{"compound": "TiVN", "space_group": "P4/nmm", "system": "(110) surface", "method": "r2SCAN", "work function [eV]": 4.03}
{"compound": "t-BFe3", "space_group": "#82", "system": "(110) facet", "method": "r2SCAN", "work function [eV]": 4.23}
{"compound": "Pt3Al", "space_group": "Pm-3m", "system": "(100) surface, ending in half a plane of Pt over PtAl", "method": "r2SCAN", "work function [eV]": 5.08}
{"compound": "O6Sc4Sr", "space_group": "#63", "system": "(100) facet, outermost layer O6Sc4Sr, subsurface O6Sc4Sr", "method": "r2SCAN", "work function [eV]": 2.61}
{"compound": "N3Zr4", "space_group": "#139", "system": "(100) facet", "method": "r2SCAN", "work function [eV]": 2.70}
{"compound": "Co2MgV", "space_group": "#123", "system": "(110) facet, 4.0 Å film", "method": "PBEsol", "work function [eV]": 4.24}
{"compound": "Cu3F8Sn", "space_group": "#21", "system": "(101) facet, outermost layer F (out of CuF2), subsurface CuF (out of CuF2) and CuSnF4", "method": "r2SCAN", "work function [eV]": 5.91}
{"compound": "Ru2TiGe", "space_group": "Fm-3m", "system": "(331) surface", "method": "r2SCAN", "work function [eV]": 4.28}
{"compound": "C11b CuZr2", "system": "(112) facet", "method": "r2SCAN", "work function [eV]": 3.47}
{"compound": "Ge4MnRh", "space_group": "#140", "system": "(001) facet", "method": "r2SCAN", "work function [eV]": 3.76}
{"compound": "CoNi2Si5V", "space_group": "#44", "system": "(100) facet, 5.7 Å film", "method": "r2SCAN", "work function [eV]": 4.84}
{"compound": "ordered Ba0.5Ca1.5Zn", "space_group": "#99", "system": "(101) facet, outermost layer Ca, subsurface Ca and BaCa", "method": "r2SCAN", "work function [eV]": 2.83}
{"compound": "Ni3Pt", "space_group": "#47", "system": "(010) facet, outermost layer NiPt, subsurface 2 Ni", "method": "r2SCAN", "work function [eV]": 5.28}
{"compound": "CuNi2Zn3", "space_group": "#123", "system": "(001) facet, outermost layer Cu, subsurface Zn", "method": "r2SCAN", "work function [eV]": 4.47}
{"compound": "CuHf4P", "space_group": "#124", "system": "(101) facet, outermost layer 2 Hf, subsurface CuP", "method": "r2SCAN", "work function [eV]": 3.61}
{"compound": "La4O22Si4V5", "space_group": "#12", "system": "(001) facet, outermost layer a half layer of O, subsurface 2 O and 4 V", "method": "r2SCAN", "work function [eV]": 4.23}
{"compound": "ThCr2Si2-type Co2Si2Sr", "space_group": "#139", "system": "(100) facet, 7.8 Å film", "method": "PBEsol", "work function [eV]": 3.95}
{"compound": "HfRuP", "space_group": "P-62m", "system": "(0001) surface, ending in Ru3P2 over Hf3P", "method": "r2SCAN", "work function [eV]": 4.88}
{"compound": "AlCrMnV", "space_group": "#216", "system": "(111) facet, outermost layer a half layer of Cr, subsurface V", "method": "r2SCAN", "work function [eV]": 4.02}
{"compound": "Co2Ir", "space_group": "#8", "system": "(20-1) facet, outermost layer 3 Co, subsurface CoIr2", "method": "r2SCAN", "work function [eV]": 4.71}
{"compound": "Co2NiS4", "space_group": "#227", "system": "(100) facet, outermost layer Ni, subsurface 2 S", "method": "r2SCAN", "work function [eV]": 5.30}
{"compound": "Al3Co2Fe", "space_group": "#123", "system": "(103) facet, outermost layer Al3Co2Fe, subsurface Al3Co2Fe", "method": "r2SCAN", "work function [eV]": 4.65}
{"compound": "AlCMn2", "space_group": "#194", "system": "(0001) facet, outermost layer Al, subsurface Mn", "method": "r2SCAN", "work function [eV]": 4.24}
{"compound": "Fe5NiO8", "space_group": "#166", "system": "(10-11) facet, outermost layer Fe, subsurface 4 O", "method": "r2SCAN", "work function [eV]": 4.67}